{"compound": "barium yttrium oxide (Ba2YO4)", "space_group": "I4/mmm", "method": "r2SCAN", "energy above hull [meV/atom]": 117, "cohesive energy [eV/atom]": 5.71, "states at Fermi level [per eV per atom]": 0.56, "unenhanced Sommerfeld coefficient [mJ/(mol K²)]": 9.17, "density [g/cm³]": 5.52}
{"compound": "Cu2MgS2Se2Si", "space_group": "Fmm2", "method": "r2SCAN", "lowest optical phonon at the zone centre (negative if imaginary) [cm⁻¹]": 69.52, "mean linear thermal expansion coefficient at 300 K [10⁻⁶/K]": 8.319, "mean Grüneisen parameter at 300 K": 0.991, "heat capacity at constant pressure at 300 K [J/(mol K)]": 180.40, "entropy at 298.15 K [J/(mol K)]": 245.20}
{"compound": "intermetallic La6Cu2Ag", "space_group": "Immm", "method": "r2SCAN", "energy above hull [meV/atom]": 31, "cohesive energy [eV/atom]": 3.91, "states at Fermi level [per eV per atom]": 1.12, "unenhanced Sommerfeld coefficient [mJ/(mol K²)]": 23.76, "density [g/cm³]": 6.61}
{"compound": "Mn4Co3Pt", "space_group": "Pmmm", "method": "r2SCAN", "energy above hull [meV/atom]": 85, "cohesive energy [eV/atom]": 4.34, "states at Fermi level [per eV per atom]": 0.73, "unenhanced Sommerfeld coefficient [mJ/(mol K²)]": 13.76, "density [g/cm³]": 9.86, "formation energy with spin-orbit coupling [eV/atom]": -0.246}
{"compound": "yttrium iron phosphide (YFe5P3)", "space_group": "Pnma", "method": "r2SCAN", "energy above hull [meV/atom]": 22, "cohesive energy [eV/atom]": 4.80, "states at Fermi level [per eV per atom]": 0.46, "unenhanced Sommerfeld coefficient [mJ/(mol K²)]": 9.81, "density [g/cm³]": 6.39}
{"compound": "intermetallic HfRh8", "space_group": "I4/mmm", "method": "r2SCAN", "energy above hull [meV/atom]": 58, "cohesive energy [eV/atom]": 5.83, "states at Fermi level [per eV per atom]": 1.11, "unenhanced Sommerfeld coefficient [mJ/(mol K²)]": 23.58, "density [g/cm³]": 12.87, "formation energy with spin-orbit coupling [eV/atom]": -0.292}
{"compound": "intermetallic CoCu3(010) surface", "space_group": "C2/m", "system": "film 3.7 angstroms in thickness", "method": "PBEsol+DMFT", "electronic heat capacity coefficient γ [mJ/(mol K²)]": 51.24}
{"compound": "sodium neptunium tin sulfide (Na3Np3SnS8)", "space_group": "R-3m", "method": "r2SCAN", "energy above hull [meV/atom]": 41, "cohesive energy [eV/atom]": 4.51, "states at Fermi level [per eV per atom]": 0.31, "unenhanced Sommerfeld coefficient [mJ/(mol K²)]": 11.1, "density [g/cm³]": 5.13, "formation energy with spin-orbit coupling [eV/atom]": -1.593}
{"compound": "bismuth sulfide (Bi2S3)", "space_group": "R-3c", "lab value": "Bi2S3 (bismuthinite, Pnma): standard entropy 200.4 J/(mol K) (298 K)", "method": "r2SCAN+rVV10", "vibrational entropy (50 K) [J/(mol K)]": 39.5, "vibrational entropy (100 K) [J/(mol K)]": 88.0, "vibrational entropy (200 K) [J/(mol K)]": 158.5, "vibrational entropy (298 K) [J/(mol K)]": 204.5, "vibrational entropy (600 K) [J/(mol K)]": 289.5, "vibrational entropy (1000 K) [J/(mol K)]": 353.0}
{"compound": "intermetallic Zn2Ga3", "space_group": "P-3m1", "method": "r2SCAN", "energy above hull [meV/atom]": 120, "cohesive energy [eV/atom]": 2.17, "states at Fermi level [per eV per atom]": 0.32, "unenhanced Sommerfeld coefficient [mJ/(mol K²)]": 3.80, "density [g/cm³]": 6.35}
{"compound": "molybdenum nitride (Mo6N)", "space_group": "P-31m", "method": "PBEsol+DMFT", "electronic heat capacity coefficient γ [mJ/(mol K²)]": 14.917}
{"compound": "intermetallic Y4RhPt3", "space_group": "Pmm2", "method": "r2SCAN", "energy above hull [meV/atom]": 21, "cohesive energy [eV/atom]": 6.08, "states at Fermi level [per eV per atom]": 0.70, "unenhanced Sommerfeld coefficient [mJ/(mol K²)]": 13.28, "density [g/cm³]": 9.91, "formation energy with spin-orbit coupling [eV/atom]": -1.184}
{"compound": "ordered Mg0.75Zn0.25O", "space_group": "Cm", "method": "a learned potential, harmonic, at constant volume, on a structure that the potential relaxed and DFT didn't", "harmonic heat capacity at 298 K by a learned potential [J/(mol K)]": 36.4}
{"compound": "MoRhNiAg", "space_group": "P4mm", "method": "PBEsol+DMFT", "electronic heat capacity coefficient γ [mJ/(mol K²)]": 15.212}
{"compound": "hafnium tin antimonide (HfSnSb)", "space_group": "P4/nmm", "method": "r2SCAN", "energy above hull [meV/atom]": 33, "cohesive energy [eV/atom]": 4.44, "states at Fermi level [per eV per atom]": 0.39, "unenhanced Sommerfeld coefficient [mJ/(mol K²)]": 2.79, "density [g/cm³]": 9.84, "formation energy with spin-orbit coupling [eV/atom]": -0.385}
{"compound": "WMo2S2Te4", "space_group": "P3m1", "system": "+2% uniaxial strain along [11-20], other dimensions held", "method": "PBEsol+DMFT", "electronic heat capacity coefficient γ [mJ/(mol K²)]": 1.539}